Calculated properties

According to DFT (PBEsol), Al7P2As2Sb3 (I-4m2, #119) has a lowest optical phonon at the zone centre (negative if imaginary) of 46.38 cm⁻¹.

According to AM05, intermetallic Sc2AlIn (Fm-3m, #225) (on the lattice of Sc2ZnIn) has a lowest optical phonon at the zone centre (negative if imaginary) of 179.3 cm⁻¹.

According to DFT (r2SCAN), nickel zinc antimonide (Ni2ZnSb) (Fm-3m, #225) has a lowest optical phonon at the zone centre (negative if imaginary) of 117.0 cm⁻¹.

According to DFT (PBEsol), cristobalite-type PNO (I212121, #24) has a lowest optical phonon at the zone centre (negative if imaginary) of 214.9 cm⁻¹, a mean electronic relative permittivity of 3.214 and a long-wavelength refractive index (mean over directions) of 1.793.